Calculated properties

Within r2SCAN+rVV10, R-3m Al4C3(0001) on Fd-3m Ge(111), fit 2 is found to have a work of separation of 0.961 J/m², a shortest distance across of 2.18 Å and an interface dipole of -1.48 eV.
orthorhombic InGaN2(010) [wurtzite (10-10)] covered by body-centered cubic Ta(100) was studied in r2SCAN+rVV10 (remark: this method failed a lab check: work of separation), where its work of separation equals 3.51 J/m².